Calculated properties

OFR2 gives RhPd₃ in I4/mmm a net moment of 1.46 μB/formula unit.
r2SCAN gives Sm₃IrGe₂ in Pnma (remark: 4f moments left out) a net moment of 0.00 μB/formula unit.
HSE06 gives Li2ZnGeO4 in I-4 a net moment of 0.00 μB/formula unit.
r2SCAN predicts that Sr₃PdO₄ in P2/m has a net moment of 0.00 μB/formula unit.
r2SCAN gives Sm2MgSnO6 in P21/c (remark: 4f moments left out) a net moment of 0.00 μB/formula unit.
PBEsol predicts that Fe₂Co₃Pt₃ in P4mm (remark: another spin order may be lower) has a net moment of 11.66 μB/formula unit.
r²SCAN+rVV10 gives La₂N₂S in C2/c a net moment of 0.00 μB/formula unit.
HSE06+D3 predicts that CdGa₂SiAs₄ in I4̄2m has a net moment of 0.00 μB/formula unit.